When Rb$_2$PtSi$_2$ (P$\bar{3}$m1) is calculated with PET-OMat-S (machine-learned potential), the conventional cell volume is 208.7 Å³ and the number of formula units Z is 1. We ran PET-OMAD-S (machine-learned potential) on AgBSe$_2$ (I$\bar{4}$2d) and found that its conventional cell volume is 297.3 Å³, its number of atoms in the cell is 16 and its volume per atom is 18.58 Å³. When Mg2Zn2As3 (C2/m) is calculated with r2SCAN meta-GGA, the cell volume (Z = 4) is 546.6 Å³ and the volume per atom is 19.52 Å³. When FeGaAl (I4mm) is calculated with DFT-LDA, the unit cell volume (Z = 2) is 72.97 Å³. When LuC$_8$ (P6/mmm) is calculated with r2SCAN meta-GGA, the unit cell volume (Z = 1) is 89.62 Å³. We ran r2SCAN meta-GGA on zinc-blende ZnTe and found that its unit cell volume (8 atoms) is 228.7 Å³. When Bi$_3$CuNb$_{12}$O$_{36}$ (P1) is calculated with r2SCAN meta-GGA, the conventional cell volume is 669.8 Å³ and the number of atoms in the cell is 52. We ran r2SCAN+rVV10 on MnTiS$_4$ (P2/m) and found that its conventional cell volume is 112.3 Å³ and its number of atoms in the cell is 6. When nickel(II) sulfide (F$\bar{4}$3m) is calculated with DFT (PBEsol), the unit cell volume (8 atoms) is 122.5 Å³. We ran PET-MAD (a learned potential that was trained on r2SCAN), at its own relaxed structure and not DFT's on antiferroelectric potassium cyanide and found that its volume of the unit cell (Z = 2) is 136.9 Å³ and its volume per atom is 22.82 Å³. When Co8Ni (I4/mmm) is calculated with HSE06 hybrid DFT, the unit cell volume (18 atoms) is 204.9 Å³. When silver (Fm$\bar{3}$m) is calculated with DFT (PBE), the volume of the conventional unit cell is 71.19 Å³, the number of atoms in the cell is 4 and the volume per atom is 17.80 Å³. We ran HSEsol on Cs$_4$PrSc$_3$P$_8$S$_{28}$ (C2) and found that its volume of the conventional unit cell is 2352 Å³ and its number of atoms in the cell is 88. We ran AM05 on demicheleite-(Cl) (bismuth sulfochloride) (Pnma) (remark: it relaxed far from the starting structure) and found that its unit cell volume (Z = 4) is 348.2 Å³. We ran DFT (PBEsol) on KCuAu$_2$S$_2$ (P2$_1$/m) and found that its conventional cell volume is 295.7 Å³ and its number of atoms in the cell is 12. We ran HSE06 hybrid DFT on ZrW2O8 (C2/c) and found that its unit cell volume is 574.2 Å³, its number of formula units Z is 4 and its volume per atom is 13.05 Å³. When Al$_2$AsSb (Cm) is calculated with MACE-MPA-0+D3(BJ) (machine-learned potential), the unit-cell volume (8 atoms) is 203.9 Å³ and the volume per atom is 25.49 Å³. We ran rigid-ion Morse (force field) on Si$_3$GeO$_8$ (C2) and found that its conventional cell volume is 347.7 Å³ and its number of atoms in the cell is 24. When SnCd$_3$Zn$_4$O$_8$ (Cm) is calculated with DFT (PBEsol), the unit-cell volume is 438.9 Å³, the number of atoms in the cell is 32 and the volume per atom is 13.72 Å³. We ran r2SCAN meta-GGA on double perovskite LiBa$_2$ReO$_6$ and found that its cell volume is 536.0 Å³ and its number of formula units Z is 4. We ran optPBE-vdW on K$_2$NiCl$_5$ (I4mm) and found that its unit-cell volume is 437.8 Å³, its number of atoms in the cell is 16 and its volume per atom is 27.36 Å³. When TiMoCoAl (F$\bar{4}$3m) is calculated with PET-OMat-S (machine-learned potential), the volume of the conventional unit cell (Z = 4) is 229.2 Å³. We ran DFT (PBEsol) on sodium ozonide (Imm2) and found that its unit cell volume (Z = 2) is 101.9 Å³. We ran DFT (PBE) on EuAu$_2$ (Imma) and found that its volume of the conventional unit cell is 288.8 Å³ and its number of atoms in the cell is 12. When Rb$_3$Nd(BO$_3$)$_2$ (P$\bar{3}$m1) is calculated with r2SCAN meta-GGA, the unit cell volume is 202.3 Å³ and the number of formula units Z is 1. We ran PBEsol+D3 on K$_2$Mg$_2$SbBi (P4mm) and found that its volume of the conventional unit cell is 187.6 Å³ and its number of formula units Z is 1. We ran DFT (PBEsol) on Si$_2$CN$_4$ (Aea2) and found that its cell volume (28 atoms) is 373.9 Å³. We ran rev-vdW-DF2 on BaSrGa (F$\bar{4}$3m) and found that its cell volume is 500.0 Å³ and its number of formula units Z is 4. We ran Stillinger-Weber (force field) on Cd$_4$Se$_2$STe (Cm) and found that its unit cell volume (16 atoms) is 454.6 Å³. When C$_{26}$H$_{10}$F$_2$N$_4$S$_2$ (P$\bar{1}$) is calculated with rVV10, the unit cell volume (Z = 1) is 484.4 Å³. We ran vdW-DF2 on Ni2BiCuIn8 (P422) and found that its unit cell volume is 321.4 Å³, its number of atoms in the cell is 12 and its volume per atom is 26.78 Å³. When GaB2Sb3 (P3m1) is calculated with PET-OMAD-S (machine-learned potential), the unit cell volume is 125.6 Å³ and the number of formula units Z is 1.